* orthorhombic sodium calcium phosphide NaCaP (Pnma): PBEsol Fröhlich αh 1.20, Fröhlich polaron binding energy for holes 41.3 meV, optical dielectric constant entering the Fröhlich polaron model 8.13, static relative permittivity εs entering the polaron model 18.2, mean longitudinal optical phonon energy ħω_LO 34 meV